First-principles data

| compound | symmetry | system | theory | electron band mass [mₑ] |
|---|---|---|---|---|
| Rb2InGaAs2O | Cm | at 3 GPa | DFT (r2SCAN) | 0.30 |
| Rb2TeCl2F4 | I4/mmm | - | r2SCAN+rVV10 | 1.40 |
| rhombohedral Rb2Ni(CO3)2 | No. 166 | - | r2SCAN+U | 4.00 |
| trigonal InSbS3 | No. 156 | at the lattice parameters of InSbSe3 | r2SCAN+SOC | 0.33 |